r2SCAN run on Ba2Mg3In2 in C2/m finished: average Ba Bader charge = 1.09 e, average Mg Bader charge = 0.85 e, average In Bader charge = -2.36 e
r2SCAN run on TaNiAs in Pnma finished: CIELAB lightness = 75, CIELAB red-green coordinate a* = 2, b* value = 2, chroma in the CIE L*a*b* colour space = 3
rMS-RPBEl run on ordered Zr0.25Ti0.75Si0.5Ge0.5 in Pm (remark: doubtful: it includes the strain energy of another functional's geometry) finished: formation energy per atom = -0.71 eV per atom
r2SCAN+rVV10 run on MgMnSi in P4/nmm finished: mean density of states in a window of roughly ±0.4 eV centred on EF = 0.491 states/eV per atom, spin polarization near the Fermi level = -21.56 %, highest spin magnetic moment among all atomic sites = 2.527 Bohr magnetons